Computed values

formula & symmetry & functional & result \\
\hline
Ti5Sn2S12 & C2/m & r2SCAN+rVV10 & unit cell volume 818.9 Å³; number of formula units Z 2 \\
GdReH$_{4}$ & Cmcm & r2SCAN & unit cell volume 224.2 Å³; number of atoms in the cell 24; volume per atom 9.340 Å³ \\
CuSnO$_{2}$ & P4mm & LDA & unit cell volume (Z = 1) 54.61 Å³; volume per atom 13.65 Å³ \\
Ir$_{4}$InAlB$_{4}$ & C2/m & PBEsol & unit cell volume 235.3 Å³; number of atoms in the cell 20 \\
2H-CuInO$_{2}$ & P6$_{3}$/mmc & LDA & unit cell volume 105.6 Å³; number of atoms in the cell 8 \\
K$_{2}$LiMnH$_{6}$ & P$\bar{3}$m1 & r2SCAN+rVV10 & unit cell volume (10 atoms) 130.8 Å³ \\
CdMgPF & P$\bar{6}$m2 & LDA & unit cell volume 78.41 Å³; number of formula units Z 1 \\
Ga$_{2}$B$_{3}$N$_{4}$P & Imm2 & PBEsol & unit cell volume (Z = 2) 183.2 Å³; volume per atom 9.161 Å³ \\
ordered Sn$_{0.25}$Si$_{0.75}$ & P$\bar{4}$m2 & LDA & unit cell volume 91.45 Å³; number of atoms in the cell 4 \\
Sc3AlN4 & Pm & SevenNet-l3i5 (machine-learned potential) & unit cell volume 102.1 Å³; number of formula units Z 1 \\
Mg$_{2}$Cd$_{6}$S$_{7}$Se & P3m1 & r2SCAN & unit cell volume 402.8 Å³; number of formula units Z 1; volume per atom 25.18 Å³ \\
CrCo$_{2}$ & Cm & MACE-MPA-0 (machine-learned potential) & unit cell volume (Z = 4) 128.9 Å³ \\
TaNb2B2 & P4/mbm & PET-OMat-S (machine-learned potential) & unit cell volume 128.3 Å³; number of formula units Z 2 \\
K$_{3}$CrBrF$_{6}$ & Pbam & r2SCAN+U & unit cell volume 412.9 Å³; number of formula units Z 2 \\
La3TiAl2O9 & P-3m1 & r2SCAN & unit cell volume (15 atoms) 169.7 Å³ \\
Pd$_{7}$Ni & Fm$\bar{3}$m & r2SCAN+rVV10 & unit cell volume 458.5 Å³; number of atoms in the cell 32; volume per atom 14.33 Å³ \\
K$_{2}$Zn(CN)$_{4}$ & Fd$\bar{3}$m & vdW-DF2 & unit cell volume (Z = 8) 2017 Å³ \\
RhCu$_{2}$ & I4/mmm & r2SCAN & unit cell volume (Z = 2) 73.98 Å³ \\
LaRu$_{2}$Si$_{2}$N & I4/mmm & HSE06 & unit cell volume (12 atoms) 189.9 Å³ \\
NaAg$_{7}$Cd$_{16}$Ga$_{8}$S$_{32}$ & Cm & r2SCANh & unit cell volume (Z = 2) 3011 Å³; volume per atom 23.52 Å³ \\
WC & P21/m & r2SCAN-L & unit cell volume 46.06 Å³; number of atoms in the cell 4; volume per atom 11.51 Å³ \\
Sr2BiNbO6 & P4/mmm & PET-OMAD-S (machine-learned potential) & unit cell volume 149.7 Å³; number of atoms in the cell 10 \\
UPt$_{2}$AlSi & P4/nmm & r2SCAN & unit cell volume 179.7 Å³; number of formula units Z 2 \\
PbCdSn$_{2}$Se$_{4}$ & P2/m & r2SCAN-L & unit cell volume 216.9 Å³; number of atoms in the cell 8 \\